Crystal & Space group & System & expt. & Method & Result \\
\hline
SnVF5 & Immm & no spin & - & DFT-r2SCAN & unit-cell edge length a 3.868 Å; lattice parameter b 6.885 Å; c-axis length 8.415 Å; theoretical density 3.922 g/cm3; avg. NN distance r$_{NN}$ 1.976 Å \\
trigonal elemental selenium (Se) & P3$_1$21 & - & a = 4.364, c = 4.959 Å (gray, hexagonal) & rev-vdW-DF2 & unit-cell edge length a 4.115 Å; c-axis length 5.163 Å \\